Simulation summary

1. vacancy-ordered double perovskite cesium hexabromoplatinate, gap: HSE06, wavelength: 589, thickness: 500: r2SCAN+rVV10 with independent particles and HSE06's gap, at 589 nm refractive index at 589 nm (for photon energies below the direct gap) 2.24, birefringence Δn at 589 nm for a photon energy below the direct gap 0.000
2. Cs2Li2HfTe4 [C222], gap: HSE06, wavelength: 589, thickness: 500: r2SCAN+rVV10 with independent particles and HSE06's gap, at 589 nm refractive index at 589 nm (for photon energies below the direct gap) 2.40, birefringence Δn at 589 nm for a photon energy below the direct gap 0.023
3. NbSiCl₈ [C2/m], gap: HSE06, wavelength: 589, thickness: 500: r2SCAN+rVV10 with independent particles and HSE06's gap, at 589 nm refractive index at 589 nm (for photon energies below the direct gap) 2.04, birefringence Δn at 589 nm for a photon energy below the direct gap 0.325
4. K₂SnI₄ [C2/m], gap: HSE06, wavelength: 589, thickness: 500: r2SCAN with independent particles and HSE06's gap, at 589 nm refractive index at 589 nm (for photon energies below the direct gap) 2.06, birefringence Δn at 589 nm for a photon energy below the direct gap 0.108
5. Na₄ZnPBr₃ [P6₃/mmc], gap: HSE06, wavelength: 589, thickness: 500: r2SCAN with independent particles and HSE06's gap, at 589 nm refractive index at 589 nm (for photon energies below the direct gap) 2.22, birefringence Δn at 589 nm for a photon energy below the direct gap 0.454
6. Li₂MgSnSe₄ [Pc], gap: HSE06, wavelength: 589, thickness: 500: r2SCAN+rVV10 with independent particles and HSE06's gap, at 589 nm refractive index at 589 nm (for photon energies below the direct gap) 2.39, birefringence Δn at 589 nm for a photon energy below the direct gap 0.020
7. Na₅VO₄(SO₄) [P2₁], gap: HSE06, wavelength: 589, thickness: 500: r2SCAN with independent particles and HSE06's gap, at 589 nm refractive index at 589 nm (for photon energies below the direct gap) 1.60, birefringence Δn at 589 nm for a photon energy below the direct gap 0.010
8. LuAuO2 [R-3m], gap: HSE06, wavelength: 589, thickness: 500: r2SCAN+rVV10 with independent particles and HSE06's gap, at 589 nm refractive index at 589 nm (for photon energies below the direct gap) 2.46, birefringence Δn at 589 nm for a photon energy below the direct gap 0.257